Computed values

r²SCAN+rVV10 gives monoclinic Ca3Al2Sb4 [C2/c, monoclinic] a shear modulus of 24.5 GPa, a Young's modulus of 61.7 GPa, a Poisson ratio of 0.26, a density of 4.16 g/cm³, a hydrostatic bulk modulus of 41.1 GPa and a universal anisotropy index of 0.43.

DFT (r2SCAN) gives tetragonal MgPt2Ga [I4/mmm, tetragonal] a shear modulus of 65.8 GPa, a Young's modulus of 175 GPa, a Poisson ratio of 0.33, a density of 13.5 g/cm³, a hydrostatic bulk modulus of 171 GPa and a universal anisotropy index of 1.4.

DFT (r2SCAN) gives tetragonal Hf2WIn [P4/mmm, tetragonal] a shear modulus of 67.7 GPa, a Young's modulus of 175 GPa, a Poisson ratio of 0.29, a density of 13.6 g/cm³, a hydrostatic bulk modulus of 138 GPa and a universal anisotropy index of 0.44.

DFT (r2SCAN) gives rhombohedral Ba2CaC6O6N6 [R-3, rhombohedral] a shear modulus of 24.9 GPa, a Young's modulus of 65.4 GPa, a Poisson ratio of 0.32, a density of 3.63 g/cm³, a hydrostatic bulk modulus of 49.4 GPa and a universal anisotropy index of 4.7.

r²SCAN+rVV10 gives orthorhombic scandium sesquisulfide (Sc2S3) [Fddd, orthorhombic] a shear modulus of 43 GPa and a Young's modulus of 106 GPa.

r²SCAN+U gives trigonal NiTiTeO6 [P-31c, trigonal] a shear modulus of 72 GPa and a Young's modulus of 185 GPa.

DFT (r2SCAN) gives trigonal La2Mn3O9 [P-3c1, trigonal] a shear modulus of 110 GPa and a Young's modulus of 278 GPa.

DFT (r2SCAN) predicts that trigonal Pb3Mg3(TeO6)(PO4)2 [P321, trigonal] has a shear modulus of 27.6 GPa, a Young's modulus of 74.1 GPa, a Poisson ratio of 0.34, a density of 5.74 g/cm³, a hydrostatic bulk modulus of 76.8 GPa and a universal anisotropy index of 0.58. In experiments on it, the density is 5.763 g/cm³ (trigonal, calculated from X-ray cell).

r²SCAN+rVV10 predicts that triclinic BiNbF10 [P-1, triclinic] has a shear modulus of 11.9 GPa, a Young's modulus of 28.8 GPa, a Poisson ratio of 0.21, a density of 4.62 g/cm³, a hydrostatic bulk modulus of 15.2 GPa and a universal anisotropy index of 0.58.

DFT (r2SCAN) gives Y8Ge5As [I-4] a shear modulus of 42.6 GPa, a Young's modulus of 107 GPa, a Poisson ratio of 0.25, a density of 5.56 g/cm³, a hydrostatic bulk modulus of 72.5 GPa and a universal anisotropy index of 0.22.

DFT (r2SCAN) gives rhombohedral V3Ru3Si2 [R3m, rhombohedral] a shear modulus of 123 GPa, a Young's modulus of 317 GPa, a Poisson ratio of 0.29, a density of 8.31 g/cm³, a hydrostatic bulk modulus of 255 GPa and a universal anisotropy index of 0.03.

r²SCAN+U gives Co3O5F [P2/m] a shear modulus of 116 GPa, a Young's modulus of 291 GPa, a Poisson ratio of 0.26, a density of 5.81 g/cm³, a hydrostatic bulk modulus of 194 GPa and a universal anisotropy index of 1.0.

DFT (r2SCAN) predicts that orthorhombic Sm2ZrS5 [Pnma, orthorhombic] has a shear modulus of 46.7 GPa, a Young's modulus of 119 GPa, a Poisson ratio of 0.27, a density of 5.43 g/cm³, a hydrostatic bulk modulus of 86.5 GPa and a universal anisotropy index of 0.16.

DFT (r2SCAN) predicts that trigonal Zn4Ta2O9 [P-3c1, trigonal] has a shear modulus of 57.1 GPa, a Young's modulus of 155 GPa, a Poisson ratio of 0.35, a density of 7.77 g/cm³, a hydrostatic bulk modulus of 177 GPa and a universal anisotropy index of 0.88.

DFT (r2SCAN) predicts that trigonal MnFeCo [P-3m1, trigonal] has a shear modulus of 78 GPa and a Young's modulus of 199 GPa.

DFT (r2SCAN) predicts that monoclinic Cu2CdIn2Se5 [Cm, monoclinic] has a shear modulus of 21 GPa and a Young's modulus of 56 GPa.